DFT results

Formula  Space group  Case  Functional  Remark  Result
MgZnSe2  P-4m2  interstitial Se  r2SCAN+rVV10 with HSE06 band edges  further charges may be stable  unpaired electrons (charge +2) 0.00; unpaired electrons (charge +1) 1; unpaired electrons (charge 0) 0.00; unpaired electrons (charge -2) 0.00
Mg2SnGeAs4  I-4  -  PBEsol+D3(BJ)  doubtful: it includes the strain energy of another functional's geometry  formation energy -0.20 eV per atom